Simulation summary

crystal; functional; cell volume [Å³]; number of atoms in the cell; volume per atom [Å³]
hcp Nb; r²SCAN; 37.01; 2; 18.51